DFT results

crystal & space group & theory & result \\
\hline
monoclinic HfTiI$_6$ & C2/m & r2SCAN+U+rVV10 & max. atomic-sphere spin moment m$_s$ 1.52 μB \\
tetragonal CaCrRhP$_2$ & I-4m2 & r2SCAN meta-GGA & max. atomic-sphere spin moment m$_s$ 2.57 μB \\
NaCrW2O8 & P2/c & r2SCAN+U & max. atomic-sphere spin moment m$_s$ 2.41 μB \\
WFeRuIr & Pmmm & r2SCAN meta-GGA & max. atomic-sphere spin moment m$_s$ 2.63 μB \\
orthorhombic Sr$_2$MnTiO$_5$ & Ima2 & r2SCAN+U & max. atomic-sphere spin moment m$_s$ 3.93 μB; total energy of the lowest non-AM ordering minus that of the lowest AM ordering -2.6 meV per magnetic atom \\
orthorhombic VFeSi & Amm2 & r2SCAN meta-GGA & max. atomic-sphere spin moment m$_s$ 2.10 μB \\
monoclinic K$_2$PaNp$_2$Se$_6$ & C2/m & r2SCAN+rVV10 & max. atomic-sphere spin moment m$_s$ 3.70 μB \\
Ti3CrRu4 & P4/mmm & r2SCAN meta-GGA & max. atomic-sphere spin moment m$_s$ 2.56 μB \\
Cu(IO3)2·2H2O & P21/c & r2SCAN+rVV10 & max. atomic-sphere spin moment m$_s$ 0.72 μB; average spin splitting in the highest 1 eV of occupied states 0.023 eV; average spin splitting in the lowest 1 eV of unoccupied states 0.013 eV \\
triclinic AgCu$_5$Br$_{12}$ & P-1 & r2SCAN+U+rVV10 & max. atomic-sphere spin moment m$_s$ 0.47 μB \\
orthorhombic Ti$_8$MnAl$_2$ & Immm & r2SCAN meta-GGA & max. atomic-sphere spin moment m$_s$ 0.97 μB \\
tetragonal SrAlCmO$_4$ & I4mm & r2SCAN meta-GGA & max. atomic-sphere spin moment m$_s$ 6.45 μB \\
Fe5Ga3Ge2 & Cmcm & r2SCAN meta-GGA & max. atomic-sphere spin moment m$_s$ 2.51 μB; total energy of the lowest non-AM ordering minus that of the lowest AM ordering -68 meV per magnetic atom \\
orthorhombic Li$_5$FeBr$_8$ & Cmmm & r2SCAN+U & max. atomic-sphere spin moment m$_s$ 4.03 μB \\
rhombohedral FePt$_2$Al$_4$ & R-3m & r2SCAN meta-GGA & max. atomic-sphere spin moment m$_s$ 2.25 μB \\
ScTiSb & P4/nmm & r2SCAN meta-GGA & max. atomic-sphere spin moment m$_s$ 0.67 μB \\
monoclinic Nb$_2$VS$_6$ & C2/m & r2SCAN+rVV10 & max. atomic-sphere spin moment m$_s$ 1.61 μB \\
monoclinic Y$_4$Co$_2$Ga$_5$ & P2/m & r2SCAN meta-GGA & max. atomic-sphere spin moment m$_s$ 1.36 μB \\
monoclinic Ti$_8$Al$_3$ & C2/m & r2SCAN meta-GGA & max. atomic-sphere spin moment m$_s$ 0.63 μB \\
tetragonal ZrTaCo$_2$Ir$_2$Zn$_2$ & P-4m2 & r2SCAN meta-GGA & max. atomic-sphere spin moment m$_s$ 1.39 μB; average spin splitting in the highest 1 eV of occupied states 0.045 eV; average spin splitting in the lowest 1 eV of unoccupied states 0.12 eV; max. current spin polarization P$_{max}$ 10 %; total energy of the lowest non-AM ordering minus that of the lowest AM ordering 1.1 meV per magnetic atom \\
trigonal Rb$_3$PbNp$_2$O$_9$ & P-3m1 & r2SCAN+U & max. atomic-sphere spin moment m$_s$ 1.25 μB \\
tetragonal FeAlO$_4$ & I4$_1$md & r2SCAN+U & max. atomic-sphere spin moment m$_s$ 2.73 μB; total energy of the lowest non-AM ordering minus that of the lowest AM ordering -6.4 meV per magnetic atom \\
monoclinic Ce$_2$PuBr$_8$ & C2/m & r2SCAN+rVV10 & max. atomic-sphere spin moment m$_s$ 5.22 μB \\
orthorhombic Sr$_2$YCu$_3$O$_7$ & Pmmm & r2SCAN meta-GGA & max. atomic-sphere spin moment m$_s$ 0.38 μB \\